Computed values

DFT (r2SCAN) predicts that Ti3Al3C5 [P6_3/mmc, hexagonal] (using the Hf3Al3C5 cell parameters) has a N(E) within ~0.4 eV of E_F of 0.143 states/eV per atom.

DFT (PBE) predicts that Ti2PdZn [P4/mmm] (under +2% of biaxial strain in the (001) plane) has a N(E) within ~0.4 eV of E_F of 1.124 states/eV per atom.

DFT (PBE) gives the neutral Fe vacancy (VFe) in ScFeGe [P31m, trigonal] (27 atoms per supercell) a N(E) within ~0.4 eV of E_F of 0.861 states/eV per atom, a DOS spin polarization near E_F of -40.16 %, a M_tot per cell of 14.29 Bohr magnetons and a maximum local spin moment of 2.010 Bohr magnetons.

LDA (VWN) gives HfScCo4Si4 [Cmmm, orthorhombic] a N(E) within ~0.4 eV of E_F of 0.566 states/eV per atom.

DFT (r2SCAN) predicts that Fe substituting for Pd in PdNiZn2 [Pmmm] (1 in 8) has a N(E) within ~0.4 eV of E_F of 0.360 states/eV per atom, a DOS spin polarization near E_F of -14.22 %, a M_tot per cell of 2.129 Bohr magnetons and a maximum local spin moment of 2.727 Bohr magnetons.

SCAN gives ordered Sn0.375Si0.375Ge0.25 [P1, triclinic] a N(E) within ~0.4 eV of E_F of 0.242 states/eV per atom.

DFT (PBEsol) gives C on the N site (CN) in In3NAs2 [P3m1, trigonal] (1/4 substitution) a N(E) within ~0.4 eV of E_F of 0.154 states/eV per atom.

DFT (LDA) gives Hf2Ti2CN [I-4m2] (1 + 1 superlattice) a N(E) within ~0.4 eV of E_F of 0.562 states/eV per atom.

DFT (PBE) predicts that VSi5C6 [P-4m2, tetragonal] has a N(E) within ~0.4 eV of E_F of 0.219 states/eV per atom.

WC predicts that cubic TiC has a N(E) within ~0.4 eV of E_F of 0.162 states/eV per atom.

DFT (PBE) gives ordered W0.5Mo0.5Ru3 [P-6m2, hexagonal] a N(E) within ~0.4 eV of E_F of 0.981 states/eV per atom.

DFT (PBE) predicts that HgS [P3_121, trigonal] (remark: doubtful) has a N(E) within ~0.4 eV of E_F of 0.274 states/eV per atom.

DFT (PBE) gives Co2Si [Fm-3m, cubic] (ferromagnetic (001) planes stacked antiferromagnetically) (remark: doubtful) a N(E) within ~0.4 eV of E_F of 1.288 states/eV per atom.

AM05 gives face-centered cubic Rh a N(E) within ~0.4 eV of E_F of 1.347 states/eV per atom.

DFT (PBE) gives L12 Pd3Pt (remark: doubtful) a N(E) within ~0.4 eV of E_F of 1.623 states/eV per atom.

DFT (r2SCAN) gives AgCuAu2Sn2 [Cmcm, orthorhombic] ((001) biaxial strain, ε = -1.2%) a N(E) within ~0.4 eV of E_F of 0.292 states/eV per atom and an average of the two in-plane principal stresses (tension taken as positive) of -2.054 GPa.

DFT (PBE) gives Fe6Co3PdNi2 [Cmmm, orthorhombic] a N(E) within ~0.4 eV of E_F of 1.000 states/eV per atom, a DOS spin polarization near E_F of -41.22 % and a maximum local spin moment of 2.625 Bohr magnetons.

DFT (PBE) gives α-MoB2 a N(E) within ~0.4 eV of E_F of 0.483 states/eV per atom.

DFT (r2SCAN) gives the neutral Cr vacancy (VCr) in MoCrAlC [P6_3mc, hexagonal] (32 atoms per supercell) a N(E) within ~0.4 eV of E_F of 0.597 states/eV per atom.

MS2 predicts that bcc Na (relaxed from I-43d) has a N(E) within ~0.4 eV of E_F of 0.453 states/eV per atom and a ΔE vs. BCC of 0.00 meV per atom.

DFT (PBE) predicts that ordered Hf0.5Ti0.5N [P4/nmm, tetragonal] (m/n superlattice, m = 2, n = 2) has a N(E) within ~0.4 eV of E_F of 0.391 states/eV per atom.

DFT (PBE) predicts that CoNi3Al4 [Im-3m] has a N(E) within ~0.4 eV of E_F of 0.517 states/eV per atom and a DOS spin polarization near E_F of -10.72 %.

LDA (VWN) predicts that pyrite-type PdSb2 (using the AuSb2 cell parameters) has a N(E) within ~0.4 eV of E_F of 0.418 states/eV per atom.

DFT (r2SCAN) predicts that a neutral P vacancy in CaCuP [P63/mmc] (24-atom cell) has a N(E) within ~0.4 eV of E_F of 0.297 states/eV per atom.